Q: What does r²SCAN give for Cs$_3$K$_2$AgSb$_2$ in R$\bar{3}$m?
A: The unit cell volume (hexagonal axes) is 1007 Å³ and the number of atoms in the cell is 24.

Task: estimate the HSE06 result for HAlSe$_2$ in Cm.
Answer: unit cell volume (8 atoms) 162.6 Å³

Task: estimate the PET-OMat-S (machine-learned potential) result for MgZn2Te3 in P3m1.
Answer: unit cell volume (6 atoms) 187.1 Å³

Q: What does r²SCAN give for TiAu9 in C2/m?
A: The unit cell volume (Z = 2) is 346.2 Å³ and the volume per atom is 17.31 Å³.

Q: What does r²SCAN give for LiMgSb in P4/nmm?
A: The unit cell volume (Z = 2) is 129.2 Å³.

Q: What does PBE give for Sn$_3$Ge$_6$Se$_4$S$_2$Te$_3$ in Cm?
A: The unit cell volume (Z = 2) is 948.8 Å³ and the volume per atom is 26.36 Å³.

Task: estimate the PET-OMAD-S (machine-learned potential) result for SnC$_2$Si$_9$ in P3.
Answer: unit cell volume 204.3 Å³ and number of formula units Z 1

Task: estimate the PBEsol result for Sr$_2$Ni$_4$Mg$_5$Zn in Cmmm.
Answer: unit cell volume (24 atoms) 464.7 Å³

Q: What does r²SCAN give for Y5Co2Zn in I4/mcm?
A: The unit cell volume (Z = 4) is 769.3 Å³.

Task: estimate the r²SCAN result for MnTiNbN$_2$ in P4/nmm.
Answer: unit cell volume 107.8 Å³ and number of formula units Z 2

Q: What does HSE06 give for GaAl$_3$P$_3$Sb in Cm?
A: The unit cell volume is 359.9 Å³, the number of formula units Z is 2 and the volume per atom is 22.50 Å³.

Task: estimate the PET-MAD-S 1.6 (machine-learned potential) result for IrCuAl$_4$ in P4/mcc.
Answer: unit cell volume (12 atoms) 186.5 Å³

Q: What does PBEsol give for Ag7Cu in P4/mmm?
A: The unit cell volume is 128.0 Å³ and the number of atoms in the cell is 8.

Task: estimate the LDA+U result for SrPbTiSnO$_6$ in Pmmm.
Answer: unit cell volume (10 atoms) 125.9 Å³ and volume per atom 12.59 Å³

Q: What does PBEsol give for K$_3$GdF$_6$ in P2$_1$/c?
A: The unit cell volume is 375.8 Å³ and the number of atoms in the cell is 20.

Q: What does r²SCAN+U give for MgV$_2$Cl$_6$ in R3?
A: The unit cell volume (hexagonal axes, 27 atoms) is 590.0 Å³ and the volume per atom is 21.85 Å³.

Q: What does revPBE give for GeSi$_{11}$ in P$\bar{4}$m2?
A: The unit cell volume (Z = 1) is 252.5 Å³.

Task: estimate the r²SCAN result for BaSrSc$_2$S$_6$ in Cm.
Answer: unit cell volume 520.6 Å³ and number of formula units Z 2

Q: What does r²SCAN+rVV10 give for GaP3N6 in P-1?
A: The unit cell volume (40 atoms) is 428.4 Å³ and the volume per atom is 10.71 Å³.

Q: What does r²SCAN+rVV10 give for LuHf$_2$Ru$_3$Si$_3$ in Amm2?
A: The unit cell volume (Z = 2) is 282.6 Å³ and the volume per atom is 15.70 Å³.

Q: What does PET-OMAD-S (machine-learned potential) give for AlBN$_2$ in Pmn2$_1$?
A: The unit cell volume (8 atoms) is 64.05 Å³ and the volume per atom is 8.006 Å³.

Task: estimate the r²SCAN+rVV10 result for BaReO$_3$Cl$_3$ in Cc.
Answer: unit cell volume 713.9 Å³ and number of formula units Z 4

Q: What does r²SCAN give for Ca$_3$FeRuS$_8$ in R3m?
A: The unit cell volume (hexagonal axes) is 859.7 Å³, the number of formula units Z is 3 and the volume per atom is 22.04 Å³.

Task: estimate the PBE result for Al in Fm-3m.
Answer: unit cell volume 66.08 Å³ and number of atoms in the cell 4